Calculated properties

Formula  Symmetry  System  Functional  Median MFP of heat-carrying phonons [nm]  Median vg of heat-carrying phonons [km/s]  Median lifetime of the phonons responsible for heat conduction [ps]
β-Nb2C  -  at 600 K  DFT-r2SCAN  42  2.5  21
orthorhombic CuYS2  No. 62  at 300 K  DFT-r2SCAN  28  2.4  9.6
PdSiSe3  C2/m  at 600 K  r²SCAN+rVV10  17  2.1  7.8
orthorhombic NbBa3F10  No. 63  at 300 K  DFT-r2SCAN  8.9  2.1  4.1
cubic Fe4ThP12  No. 204  at 300 K  DFT-r2SCAN  37  3.3  12
monoclinic AgNa2P2O7  No. 15  at 300 K  DFT-r2SCAN  13  2.2  5.3
AgAsO4  C2/c  at 300 K  DFT-r2SCAN  42  2.5  16
trigonal RuMnCaO6  No. 149  at 600 K  r²SCAN+U  9.4  3.1  2.6